With DFT (PBEsol), we obtain for Cd6SSeTe4 (P3m1) a lowest optical phonon frequency at Γ (imaginary shown as negative) of 18.65 cm^-1, an average κL at room temperature of 3.042 W/m-K, an in-plane (⊥ c) lattice thermal conductivity at room temperature of 3.354 W/m-K and a directionally averaged lattice thermal conductivity at room temperature without isotope scattering of 3.074 W/m-K.
Calculations on IrMnPtRh (Pmmm) with r2SCAN meta-GGA yield a logarithmic volume derivative of the magnetic moment of 0.67 and an incompressibility K of 245 GPa.
With HSE06 hybrid DFT, we obtain for PtRhSbO6 (P-31c) a computed electronic band gap of 2.26 eV.
With r2SCAN meta-GGA, we obtain for the (100) surface plane of orthorhombic stannous tungstate (terminated by 2 O, with 2 O and W beneath, from the bulk band edges) a surface ionization potential of 5.93 eV.